monoclinic PbZn15Si16As16P16 (#5) by r2SCANh => total magnetic moment per formula unit 0.00 μB
hexagonal Sn3GaZr5 (#193) by DFT (r2SCAN) => total magnetic moment per formula unit 0.00 μB